First-principles data

Ti2PtRe (P4/mmm) / MS-PBEl / unit cell volume (Z = 1): 60.43 Å³
LiAuZn<sub>2</sub> (Fm-3m, No. 225) / DFT (r2SCAN) / unit cell volume (16 atoms): 232.6 Å³